Computed values

When VOF$_3$ (2L) is calculated with r²SCAN+rVV10 (remark: this method failed a lab check: normal stiffness), the normal interface stiffness (K$_{nn}$) is 57.2 GPa/nm.
When GeTe (2L) is calculated with r²SCAN+rVV10 (remark: this method failed a lab check: normal stiffness), the normal interface stiffness (K$_{nn}$) is 48.8 GPa/nm.
When CdCl$_2$ (2L) is calculated with r²SCAN+rVV10 (remark: this method failed a lab check: normal stiffness), the normal interface stiffness (K$_{nn}$) is 40.8 GPa/nm.
When HfSiTe (2L) is calculated with r²SCAN+rVV10, the normal interface stiffness (K$_{nn}$) is 44.8 GPa/nm, the interfacial shear stiffness is 30.7 GPa/nm and the vdW gap between facing atomic planes is 3.091 Å.
We ran r²SCAN+rVV10 on NiS$_2$ (2L) and found that its normal interface stiffness (K$_{nn}$) is 62.2 GPa/nm, its interfacial shear stiffness is 73.4 GPa/nm and its vdW gap between facing atomic planes is 2.31 Å.
We ran r²SCAN+rVV10 on ZrTe$_3$ (2L) and found that its normal interface stiffness (K$_{nn}$) is 53.6 GPa/nm, its interfacial shear stiffness is 13.7 GPa/nm and its vdW gap between facing atomic planes is 3.31 Å.